DFT (r2SCAN) run on MnGaGe in I4/mmm finished: volume = 15.8 Å³ per atom